Computed values

Task: estimate the Boltzmann equation in r2SCAN+rVV10, with K's mass set to 132.9 result for Cs3K2SnP3 (space group P21/c, #14) (temperature: 300, mass of: K, mass: 132.9).
Answer: r2SCAN Boltzmann-transport lattice thermal conductivity κ_lat at 300 K, averaged over x, y and z, with the mass of one element artificially changed 0.43 W/mK, largest principal value of the r2SCAN BTE lattice thermal conductivity tensor at 300 K with the mass of one element artificially altered 0.45 W/mK, r2SCAN BTE phonon thermal conductivity κ_ph in the direction of poorest heat conduction at 300 K, with one element assigned a different mass 0.41 W/mK, ratio of maximum to minimum directional lattice thermal conductivity at 300 K from the Boltzmann transport equation with r2SCAN and an altered atomic mass for one element 1.10, direction-averaged κ_L at 300 K without isotope scattering (r2SCAN phonon BTE, modified atomic mass for one element) 0.43 W/mK and r²SCAN BTE mode-averaged phonon linewidth normalized by frequency at 300 K with mass substitution on one element 3.15 %

Q: What does Boltzmann equation in r2SCAN, with Ga's mass set to 27 give for Ga4As2O9 (space group Pbam, #55) (temperature: 300, mass of: Ga, mass: 27.0)?
A: The r2SCAN Boltzmann-transport lattice thermal conductivity κ_lat at 300 K, averaged over x, y and z, with the mass of one element artificially changed is 5.99 W/mK, the largest principal value of the r2SCAN BTE lattice thermal conductivity tensor at 300 K with the mass of one element artificially altered is 7.54 W/mK, the r2SCAN BTE phonon thermal conductivity κ_ph in the direction of poorest heat conduction at 300 K, with one element assigned a different mass is 4.94 W/mK, the ratio of maximum to minimum directional lattice thermal conductivity at 300 K from the Boltzmann transport equation with r2SCAN and an altered atomic mass for one element is 1.53, the direction-averaged κ_L at 300 K without isotope scattering (r2SCAN phonon BTE, modified atomic mass for one element) is 6.03 W/mK and the r²SCAN BTE mode-averaged phonon linewidth normalized by frequency at 300 K with mass substitution on one element is 2.88 %.

Task: estimate the Boltzmann equation in r2SCAN, with Mg's mass set to 6 result for MgNi3O7 (space group R-3, #148) (temperature: 300, mass of: Mg, mass: 6.0).
Answer: r2SCAN Boltzmann-transport lattice thermal conductivity κ_lat at 300 K, averaged over x, y and z, with the mass of one element artificially changed 49.25 W/mK, largest principal value of the r2SCAN BTE lattice thermal conductivity tensor at 300 K with the mass of one element artificially altered 69.40 W/mK, r2SCAN BTE phonon thermal conductivity κ_ph in the direction of poorest heat conduction at 300 K, with one element assigned a different mass 8.95 W/mK, ratio of maximum to minimum directional lattice thermal conductivity at 300 K from the Boltzmann transport equation with r2SCAN and an altered atomic mass for one element 7.76, direction-averaged κ_L at 300 K without isotope scattering (r2SCAN phonon BTE, modified atomic mass for one element) 51.06 W/mK and r²SCAN BTE mode-averaged phonon linewidth normalized by frequency at 300 K with mass substitution on one element 0.42 %

Q: What does Boltzmann equation in r2SCAN+rVV10, with Mg's mass set to 6 give for rock-salt magnesium selenide (space group Fm-3m, #225) (temperature: 300, grain: 20, mass of: Mg, mass: 6.0)?
A: The r2SCAN Boltzmann-transport lattice thermal conductivity κ_lat at 300 K, averaged over x, y and z, with the mass of one element artificially changed is 17.06 W/mK, the largest principal value of the r2SCAN BTE lattice thermal conductivity tensor at 300 K with the mass of one element artificially altered is 17.06 W/mK, the r2SCAN BTE phonon thermal conductivity κ_ph in the direction of poorest heat conduction at 300 K, with one element assigned a different mass is 17.06 W/mK, the ratio of maximum to minimum directional lattice thermal conductivity at 300 K from the Boltzmann transport equation with r2SCAN and an altered atomic mass for one element is 1.00, the direction-averaged κ_L at 300 K without isotope scattering (r2SCAN phonon BTE, modified atomic mass for one element) is 19.69 W/mK and the r²SCAN BTE mode-averaged phonon linewidth normalized by frequency at 300 K with mass substitution on one element is 3.68 %.